Q: What does DFT-r2SCAN give for NiPt4Al (Cmmm)?
A: The absorption cross section per unit volume of a small sphere in water from 400 to 700 nm is 14 μm²/μm³ and the absorption cross section per unit volume of a small sphere in water from 700 to 1350 nm is 3.3 μm²/μm³.

Q: What does DFT-r2SCAN give for Sc2NbNi9 (P6_3/mmc, no. 194)?
A: The ρ_calc is 8.06 g/cm³, the energy above the convex hull of competing phases is -1 meV/atom, the cohesive energy is 5.04 eV/atom and the electronic density of states at the Fermi level N(E_F) is 0.52 per eV per atom.